1. SrNiZn11 [C2/m]: r²SCAN permittivity at 633 nm (ε1) -8.8, permittivity at 633 nm (ε2) 26
2. brownmillerite-type Ca2Al2O5, Si atom occupying an Al lattice site, 4b site (0.25, 0.57, 0.04), under growth conditions most favorable to the defect: r2SCAN with HSE06 band edges formation energy with Fermi level in mid gap -0.08 eV
3. TaNb6Co6 [No. 166]: PET-OMat-S (machine-learned potential) (remark: without LO-TO splitting) highest zone-center phonon 301 cm-1
4. Pd3Nb2O8 [P-1], on the lattice of Cu3Nb2O8: r²SCAN lowest optical phonon at the zone centre (negative if imaginary) 103.6 cm⁻¹
5. hexagonal antiperovskite Ba3SbN [P63/mmc], interstitial Sb, in the growth that favours it most: r2SCAN+rVV10 with HSE06 band edges formation energy with Fermi level at valence band top (charge +1) 3.13 eV, formation energy with Fermi level at valence band top (charge -1) 3.90 eV
6. MgZnGeO4 [No. 91]: r²SCAN rms displacement along one axis at 0 K (Mg) 0.048 Å, rms displacement along one axis at 0 K (Zn) 0.040 Å, rms displacement along one axis at 0 K (Ge) 0.033 Å, rms displacement along one axis at 0 K (O) 0.050 Å
7. CdAlSbSe [Pca21]: r2SCAN+rVV10 density 4.96 g/cm³, energy above competing phases 12 meV/atom, cohesive energy 3.14 eV/atom
8. AgCuAl2S4 [No. 121]: HSE06 calculated widest gap near the Fermi level 2.590 eV, calculated gap between filled and empty levels 2.590 eV
9. C4H8ClCuOS [No. 14]: r2SCAN+rVV10 bulk over shear modulus 1.74, longitudinal sound speed 3.78 km/s, transverse sound speed 2.16 km/s, mean sound speed 2.40 km/s, Debye temperature 332 K, minimum lattice thermal conductivity 0.98 W/(m K)
10. Mo2SnS6 [P3m1]: rev-vdW-DF2 formation energy -0.67 eV/atom
11. NbFeRh6 [No. 123]: r²SCAN magnetic moment 0.50 μB/atom
12. half-Heusler LuNiBi [No. 216], hole-type charge carriers: r2SCAN + SOC (remark: The undoped crystal's own electrons and holes change the coefficient by 10 μV/K or more up to 10¹⁹ per cm³ at 300 K, up to 10²⁰ at 600 K and up to 10²⁰ at 900 K, and the second set's often at heavier doping and lower temperature too. Those values, of which some even have their sign reversed, hang on the gap, and on giving electrons and holes the same relaxation time. HSE06 gives these bands a gap of 0.09 eV) Seebeck coefficient at 900 K (doping 1e+18 per cm³) -16 μV/K, Seebeck coefficient at 900 K (doping 1e+19 per cm³) -1 μV/K, Seebeck coefficient at 900 K (doping 1e+20 per cm³) 106 μV/K, Seebeck coefficient at 900 K (doping 1e+21 per cm³) 72 μV/K
13. Gd2V2O7 [Fd-3m]: r2SCAN+U volume 11.7 Å³/atom
14. WMoNi2P4 [No. 187]: r²SCAN electrons per atom (filled shells, W 5d) 5.2, band centre from the Fermi level (filled shells, W 5d) -3.87 eV, electrons per atom (filled shells, Mo 4d) 5.5, band centre from the Fermi level (filled shells, Mo 4d) -3.59 eV, electrons per atom (filled shells, Ni 3d) 8.8, band centre from the Fermi level (filled shells, Ni 3d) -3.14 eV
15. Co2O3 [No. 15]: r2SCAN+U+rVV10 barrier to sliding 0.14 meV/Å²
16. Ca2PtPuO6 [No. 12]: r²SCAN volume 14.1 Å³/atom
17. hexagonal La2O3, N atom occupying an O lattice site: HSE06 (remark: the host may rearrange around N_O(+2)) net spin moment (charge +2) 1 μB
18. La2CoHfO6 [No. 14]: r2SCAN+U Neel temperature 7.7 K, mean field temperature 10 K, Curie Weiss temperature -7.1 K, magnon bandwidth 1.9 meV, fastest magnon speed 1.2 km/s
19. Ba6Sb3P [No. 14]: r2SCAN+rVV10 elastic constant (C46) -0.6 GPa
20. TlMgScCl6 [No. 163]: r2SCAN+rVV10 volume 27.9 Å³/atom
21. hematite (Fe2O3), (11-20) facet, t_film = 4.7 Å: GGA-PBEsol magnetic moment 1.20 μB/atom
22. Fe7Al [No. 139]: r²SCAN shear modulus 69 GPa
23. PuMgAsN [No. 166]: r²SCAN cohesive energy 4.25 eV/atom, density 7.90 g/cm³, formation energy with spin-orbit coupling -1.127 eV/atom
24. Ta2Cu [No. 139]: r²SCAN density 14.76 g/cm³, mean distance to the nearest neighbour 2.766 Å, lattice constant a 2.766 Å, lattice constant c 12.51 Å, mean distance from the Cu site to its 12 nearest neighbours 2.773 Å